At the DFT (PBEsol) level, In3V3N8 [P-6, hexagonal] shows a unit cell volume of 206.1 Å³, a number of formula units Z of 1 and a volume per atom of 14.72 Å³.
At the r2SCAN+D4 level, Li2GdBiI6 [P21/m] shows a unit cell volume of 739.2 Å³ and a number of atoms in the cell of 20.
According to PET-OMat-S (machine-learned potential), TaV4Si [Cmmm] has a unit cell volume of 170.1 Å³ and a number of atoms in the cell of 12.
According to DFT (r2SCAN), Mg3Ga2 [R-3c, rhombohedral] has a unit cell volume (hexagonal axes, Z = 6) of 605.4 Å³ and a volume per atom of 20.18 Å³.
According to PET-OMat-S (machine-learned potential), AgIn [P3m1, trigonal] has a unit cell volume of 87.27 Å³ and a number of atoms in the cell of 4.
According to hybrid DFT (HSE06), YRu3AlAs [P-6m2, hexagonal] has a unit cell volume of 99.19 Å³ and a number of formula units Z of 1.
At the DFT (PBEsol) level, BaSrCd4Ag2Zn2 [Amm2, orthorhombic] shows a unit cell volume of 477.4 Å³, a number of atoms in the cell of 20 and a volume per atom of 23.87 Å³.
According to SevenNet-l3i5 (machine-learned potential), YTaO4 [Cmc21, orthorhombic] has a unit cell volume (Z = 4) of 327.4 Å³.
At the DFT (PBEsol) level, MgZn [P-6m2, hexagonal] shows a unit cell volume of 34.36 Å³ and a number of formula units Z of 1.
At the r2SCAN+rVV10 level, dehydroxylated pyrophyllite (Al2Si4O11) [P-1, triclinic] shows a unit cell volume (17 atoms) of 216.4 Å³.
According to PBE+D3(BJ), V2CO2 [I-4m2, tetragonal] has a unit cell volume (Z = 2) of 119.1 Å³.
At the DFT (r2SCAN) level, Ca2AlTaO6 [R3] shows a unit cell volume (hexagonal axes, 30 atoms) of 363.0 Å³ and a volume per atom of 12.10 Å³.
At the PET-OMat-S (machine-learned potential) level, CdZn4Se5 [R3m] shows a unit cell volume (hexagonal axes) of 744.5 Å³ and a number of formula units Z of 3.
According to vdW-DF-C09, Bi2OS2 [P4/nmm, tetragonal] has a unit cell volume of 217.9 Å³ and a number of formula units Z of 2.
According to rVV10, cubic CaTiO3 [Pm-3m, cubic] has a unit cell volume of 58.85 Å³, a number of atoms in the cell of 5 and a volume per atom of 11.77 Å³.
At the DFT (PBEsol) level, cubic SrSnO3 shows a unit cell volume of 66.69 Å³ and a number of atoms in the cell of 5.
At the r2SCAN+U level, Ba7Cu4PdIr4O24 [Cmm2, orthorhombic] shows a unit cell volume (Z = 2) of 1086 Å³.
According to DFT (PBEsol), In4AsPSb2 [Cm, monoclinic] has a unit cell volume of 487.6 Å³, a number of atoms in the cell of 16 and a volume per atom of 30.47 Å³.
At the DFT (r2SCAN) level, Ni2HfGa [Fm-3m] shows a unit cell volume of 218.7 Å³ and a number of atoms in the cell of 16.
At the hybrid DFT (HSE06) level, K2CdSbH [P21/m] shows a unit cell volume of 293.6 Å³, a number of formula units Z of 2 and a volume per atom of 29.36 Å³.
At the DFT (r2SCAN) level, Zr2Se [P4/nmm, tetragonal] shows a unit cell volume of 129.5 Å³, a number of formula units Z of 2 and a volume per atom of 21.58 Å³.
At the DFT (r2SCAN) level, Ta2W3Mo4 [P-3m1, trigonal] shows a unit cell volume (9 atoms) of 145.4 Å³.
According to bond-order (force field), wurtzite CdTe has a unit cell volume (Z = 2) of 136.4 Å³.
According to DFT (PBE), Ta4NbVC2N4 [P3m1, trigonal] has a unit cell volume of 129.6 Å³, a number of formula units Z of 1 and a volume per atom of 10.80 Å³.